DFT results

crystal  space group  system  functional  average volume per atom [A^3/atom]
Na2ScRuO6  Fm-3m  -  DFT (r2SCAN)  12.1
Co₂Pd₉Pt  P4/mmm  -  DFT (r2SCAN)  14.5
AlGe₂Zr  P4/mmm  -  DFT (r2SCAN)  17.6
AsCuTe₃  Cmc2₁  -  DFT (PBEsol)  27.3
CoITe  Pmmn  uniaxial strain ε = +2.4% along [100]  rVV10  27.3
EuAl2S4  Cccm  -  DFT (r2SCAN)  23.1
Zr2Nb2C3  C2/m  -  PET-OMAD-S (machine-learned potential)  13.5
O₃SeZn₄  I-42m  -  DFT (r2SCAN)  14.0